Computed values

formula	symmetry	functional	result
AlReSi	No. 129	DFT-r2SCAN	unit cell volume 81.05 Å³; number of atoms in the cell 6
cubic Laves phase PrPt2	-	RPBE	unit cell volume (24 atoms) 491.5 Å³; volume per atom 20.48 Å³
Tl(H2S)(SH)	P-1	r²SCAN+rVV10	unit cell volume (12 atoms) 218.0 Å³
NaAsS2	P21/c	OFR2	unit cell volume (16 atoms) 362.6 Å³; volume per atom 22.66 Å³